When NaMn2MoF8 (space group Cmmm, orthorhombic) is calculated with r2SCAN+U, the net magnetization is 0.58 Bohr magnetons per atom.

We ran DFT (r2SCAN) on SrCa4Ga2 (space group P21/m, monoclinic) and found that its net magnetization is 0.02 Bohr magnetons per atom.

We ran TM on CaCo2O6 (space group P-31m) and found that its net magnetization is 0.44 Bohr magnetons per atom.

When Mo3S4Se2 (space group P3m1, trigonal) (constrained to the Zr3S4Se2 lattice) is calculated with DFT (r2SCAN), the net magnetization is 0.67 Bohr magnetons per atom.

When a thin film exposing the (0001) face of CrAl3 (~9 Å thick) is calculated with DFT (LDA), the net magnetization is 0.36 Bohr magnetons per atom.

We ran r2SCAN-L on CuSiO3 (space group Pmma, orthorhombic) (remark: not the ground state) and found that its net magnetization is 0.20 Bohr magnetons per atom.

We ran DFT (r2SCAN) on Sc4Mg3Al (space group P4/mmm) and found that its net magnetization is 0.10 Bohr magnetons per atom.

When Mn3Pd12Si (space group P4/mmm, tetragonal) is calculated with DFT (r2SCAN), the net magnetization is 0.92 Bohr magnetons per atom.

We ran PBEsol+SOC on VPd3 (space group Pm-3m, cubic) and found that its net magnetization is 0.30 Bohr magnetons per atom.

When Ca4Rh5P5 (space group Cmcm, orthorhombic) is calculated with r2SCAN+rVV10, the net magnetization is 0.00 Bohr magnetons per atom.

We ran DFT (r2SCAN) on CaZnOTe (space group P63mc, hexagonal) and found that its net magnetization is 0.00 Bohr magnetons per atom.

We ran DFT (r2SCAN) on Ti2Mn3Fe (space group R-3m) and found that its net magnetization is 0.90 Bohr magnetons per atom.